Calculated properties

[DFT (r2SCAN)] TiRe in Pm-3m: unit cell volume (Z = 1) = 29.90 Å³